DFT results

Q: What does DFT-r2SCAN give for FeOsY in Cmcm, orthorhombic?
A: The volume of the conventional unit cell is 417.6 Å³ and the number of atoms in the cell is 24.

Q: What does DFT-PBEsol give for ClF6Na2Pb in Fm-3m, cubic?
A: The unit cell volume is 822.0 Å³ and the number of formula units Z is 4.

Task: estimate the optB86b-vdW result for δ-HfN.
Answer: cell volume (Z = 4) 92.64 Å³

Task: estimate the r2SCAN+rVV10 result for CdNiSe4Sn in I-4, tetragonal (remark: not the ground state).
Answer: conventional cell volume (14 atoms) 362.3 Å³

Task: estimate the DFT-PBEsol result for NaMg2InSe4 in C2.
Answer: unit-cell volume (Z = 2) 448.6 Å³

Q: What does DFT-PBEsol give for AgO3Ta in R-3c, rhombohedral?
A: The unit cell volume (hexagonal axes, Z = 6) is 360.2 Å³.

Task: estimate the WC result for BiO2Rb in R-3m, rhombohedral.
Answer: unit cell volume (hexagonal axes, Z = 3) 221.5 Å³ and volume per atom 18.46 Å³

Q: What does DFT-PBEsol give for Co2NiSi6 in P-3m1, trigonal?
A: The volume of the conventional unit cell (Z = 1) is 113.0 Å³.

Q: What does PET-OMat-S (machine-learned potential) give for CsCl-type AgLi in Pm-3m, cubic?
A: The unit-cell volume is 32.20 Å³ and the number of atoms in the cell is 2.

Q: What does SevenNet-l3i5 (machine-learned potential) give for CrRh4 in I4/m, tetragonal?
A: The unit cell volume is 138.9 Å³, the number of atoms in the cell is 10 and the volume per atom is 13.89 Å³.

Q: What does DFT-r2SCAN give for Ca2O4Ti in I4/mmm, tetragonal?
A: The conventional cell volume (Z = 2) is 174.3 Å³ and the volume per atom is 12.45 Å³.

Task: estimate the r2SCAN+D3(BJ)-ATM result for Ba2ScAuO4 in P4/mmm.
Answer: unit-cell volume (Z = 1) 140.7 Å³

Task: estimate the DFT-HSE06 result for BaC2O5 in Pna2_1, orthorhombic.
Answer: volume of the conventional unit cell (Z = 4) 471.7 Å³

Q: What does DFT-HSE06 give for KO6RbU2 in Fm-3m, cubic?
A: The conventional cell volume is 637.5 Å³ and the number of formula units Z is 4.

Q: What does DFT-r2SCAN give for CsFeMnO6 in P312, trigonal?
A: The volume of the conventional unit cell (9 atoms) is 137.6 Å³.

Q: What does DFT-PBEsol give for Zn2Cd2SSe2Te in Amm2?
A: The unit cell volume is 410.3 Å³ and the number of formula units Z is 2.

Task: estimate the OFR2 result for SSc6SnTe4 in C2/m, monoclinic.
Answer: cell volume 564.2 Å³ and number of formula units Z 2

Q: What does OFR2 give for Pt3Zn in I4/mmm, tetragonal?
A: The volume of the unit cell is 117.7 Å³, the number of formula units Z is 2 and the volume per atom is 14.71 Å³.

Task: estimate the r2SCANh result for Zn5SeS4 in I-4m2.
Answer: volume of the conventional unit cell (20 atoms) 403.6 Å³

Task: estimate the SevenNet-0 (machine-learned potential) result for Hg2ZnSe3 in P3m1.
Answer: cell volume (6 atoms) 170.0 Å³

Q: What does r2SCAN+rVV10 give for AgPtPS2 in Cmc21?
A: The conventional cell volume is 363.4 Å³ and the number of formula units Z is 4.

Q: What does r2SCAN+rVV10 give for AlS3TeTlZn in P1, triclinic?
A: The volume of the unit cell (Z = 1) is 174.4 Å³ and the volume per atom is 24.91 Å³.

Q: What does r2SCAN+rVV10 give for CSe2 in P4_2/mnm, tetragonal?
A: The conventional cell volume is 179.1 Å³ and the number of formula units Z is 2.

Q: What does DFT-PBEsol give for cubic BaZrO3 in Pm-3m?
A: The volume of the unit cell is 73.59 Å³ and the number of formula units Z is 1.